formula	symmetry	functional	remark	result
BaCrNiAs2	I-4m2	r2SCAN	doubtful	unit cell volume (Z = 2) 210.9 Å³; volume per atom 21.09 Å³
Ba2RhAs	Amm2	r2SCAN+rVV10	-	unit cell volume (Z = 2) 238.4 Å³
monoclinic scandium zirconium nitride Sc5ZrN6	C2/m, monoclinic	r2SCAN	-	unit cell volume 275.3 Å³; number of atoms in the cell 24
half-Heusler AsLiZn	-	r2SCAN	-	unit cell volume 206.1 Å³; number of atoms in the cell 12
cubic intermetallic La3Y	Pm-3m, cubic	PBEsol	doubtful	unit cell volume 134.2 Å³; number of atoms in the cell 4
TiNb2Pb	P42/mmc	r2SCAN	-	unit cell volume 152.2 Å³; number of atoms in the cell 8
cubic sodium platinum germanide Na3Pt4Ge4	I-43m, cubic	r2SCAN	-	unit cell volume 445.5 Å³; number of formula units Z 2; volume per atom 20.25 Å³
orthorhombic intermetallic MgAuSn	Pnma, orthorhombic	PBE	-	unit cell volume (Z = 4) 266.3 Å³
Na3As-type Na3P	-	r2SCAN	-	unit cell volume 184.6 Å³; number of formula units Z 2
Mo2MnB2	P4/mbm	r2SCAN	-	unit cell volume (Z = 2) 106.6 Å³
TiAgAl2	P4/mmm	PET-OMAD-S (machine-learned potential)	-	unit cell volume 63.39 Å³; number of atoms in the cell 4; volume per atom 15.85 Å³
trigonal bismuth sulfide Bi2S	P-3m1, trigonal	r2SCAN+rVV10	-	unit cell volume (36 atoms) 1083 Å³; volume per atom 30.07 Å³